First-principles data

| Formula | Space group | Theory | Result |
|---|---|---|---|
| hcp Hf | P63/mmc | r²SCAN | volume of the unit cell 44.50 Å³; number of atoms in the cell 2 |
| Mn₆Fe₆CoNi₂ | Cm | MEAM (force field) | volume of the unit cell (30 atoms) 356.1 Å³; volume per atom 11.87 Å³ |
| Ti2TaBi | P4/mmm | TPSS | volume of the unit cell (4 atoms) 74.89 Å³ |
| BrF3 | Cmc21 | r²SCAN+rVV10 | volume of the unit cell (16 atoms) 238.6 Å³ |
| HfVO₄ | Cmmm | PET-OMat-S (machine-learned potential) | volume of the unit cell 138.4 Å³; number of atoms in the cell 12; volume per atom 11.54 Å³ |
| kesterite copper zinc silicon sulfide | - | r²SCAN | volume of the unit cell 286.7 Å³; number of atoms in the cell 16 |
| GaAl₂N₃ | Immm | r²SCAN | volume of the unit cell 103.5 Å³; number of formula units Z 2 |
| cristobalite-like boron phosphate | - | vdW-DF3-opt1 | volume of the unit cell 124.7 Å³; number of formula units Z 2 |
| HgSn₄SeTe₄ | I4mm | r²SCAN | volume of the unit cell (Z = 2) 618.5 Å³ |
| Ga₄NP₂As | Cm | GFN1-xTB (tight binding) | volume of the unit cell (16 atoms) 323.9 Å³ |
| α-magnesium sesquicarbide | - | PET-OMat-S (machine-learned potential) | volume of the unit cell 128.6 Å³; number of formula units Z 2 |
| nickel digermanide | Cmce | GGA-PBEsol | volume of the unit cell (Z = 8) 351.8 Å³; volume per atom 14.66 Å³ |
| KCaBrCl₄ | Pnma | HSEsol | volume of the unit cell 919.8 Å³; number of formula units Z 4; volume per atom 32.85 Å³ |
| CaNi₂Ga | P6₃/mmc | MACE-MPA-0 (machine-learned potential) | volume of the unit cell (8 atoms) 146.7 Å³ |
| cubic boron arsenide | F4̄3m | PET-MAD-S 1.6 (machine-learned potential) | volume of the unit cell 109.6 Å³; number of atoms in the cell 8 |
| NaAgIBr | R3m | GGA-PBE | volume of the unit cell (hexagonal axes, Z = 3) 360.2 Å³ |
| Ni8GaGe2 | Immm | HSE | volume of the unit cell 253.9 Å³; number of atoms in the cell 22; volume per atom 11.54 Å³ |
| Cs₂CdS₂ | Ibam | r²SCAN | volume of the unit cell (20 atoms) 705.6 Å³ |
| La₅LiS₈ | I4̄ | r²SCAN | volume of the unit cell 664.1 Å³; number of atoms in the cell 28 |
| Ba₃GeO | I4/mcm | GGA-PBEsol | volume of the unit cell (Z = 4) 599.4 Å³; volume per atom 29.97 Å³ |
| YO₂ | P4₂/mnm | GGA-PBEsol | volume of the unit cell 91.79 Å³; number of formula units Z 2 |
| Sr7Ca5Cd4 | P4mm | r²SCAN | volume of the unit cell 649.0 Å³; number of formula units Z 1 |
| YPd3P | I4mm | GGA-PBEsol | volume of the unit cell 168.4 Å³; number of atoms in the cell 10 |
| Ba₆Mo₃O₁₄ | P3 | r²SCANh | volume of the unit cell 417.9 Å³; number of formula units Z 1 |
| BaMo₂P₂ | I4/mmm | GGA-PBEsol | volume of the unit cell (Z = 2) 202.1 Å³ |
| ordered Cd₀.₂Hg₀.₈Se₀.₃S₀.₅Te₀.₂ | C2 | PET-OMat-S (machine-learned potential) | volume of the unit cell 1193 Å³; number of atoms in the cell 40 |
| KYZr₂O₆ | Amm2 | SevenNet-0 (machine-learned potential) | volume of the unit cell 293.6 Å³; number of formula units Z 2 |
| BaCrPO₆ | P312 | r²SCAN | volume of the unit cell (9 atoms) 114.9 Å³ |
| Ag6Mg2Ni3O8 | P2/m | r²SCAN | volume of the unit cell 230.5 Å³; number of atoms in the cell 19; volume per atom 12.13 Å³ |
| vacancy-ordered double perovskite rubidium hexaiodopalladate | - | r²SCAN | volume of the unit cell (36 atoms) 1453 Å³ |
| NiAs-type BaO | P63/mmc | PBE+D3(BJ) | volume of the unit cell (Z = 2) 82.20 Å³; volume per atom 20.55 Å³ |
| Cu2NiSn | P4/nmm | GGA-PBEsol | volume of the unit cell (Z = 2) 106.4 Å³ |